Computed values

[r²SCAN] AcPd4H6 [P1]: resistivity × MFP, worst axis = 44.4 ×10⁻¹⁶ Ω m²
[r²SCAN] Ca3AuAl3Si2 [P-62m]: interband part of Im ε(ω) at a photon energy of 0.5 eV = 9.1, interband part of Im ε(ω) at a photon energy of 0.75 eV = 5.1, interband part of Im ε(ω) at a photon energy of 1 eV = 6.2, interband part of Im ε(ω) at a photon energy of 1.25 eV = 21, interband part of Im ε(ω) at a photon energy of 1.5 eV = 37, interband part of Im ε(ω) at a photon energy of 2 eV = 29